First-principles data

1. SrFe₂Ga₉ (space group P6/mmm): DFT-r2SCAN volume of the unit cell 207.0 Å³, number of atoms in the cell 12
2. TiWRu₃Al₃ (space group Pmm2): DFT-PBEsol unit cell volume 114.2 Å³, number of formula units Z 1